We ran DFT (r2SCAN) on Ag2 Au3 Ca1 Mg1 (space group C2, no. 5) and found that its unit-cell volume is 273.1 Å³ and its number of formula units Z is 2. When RbAgLaBr5 (space group C2/c) is calculated with r²SCAN+rVV10, the unit-cell volume is 1170 Å³, the number of formula units Z is 4 and the volume per atom is 36.55 Å³.